Calculated properties

| crystal | space group | method | result |
|---|---|---|---|
| LiTl2VCl5 | Cmc21 | r2SCAN+U+rVV10 | unit-cell volume (Z = 4) 901.1 Å³ |
| MgTaIrZn | F4̄3m | HSE | unit-cell volume 248.2 Å³; number of formula units Z 4 |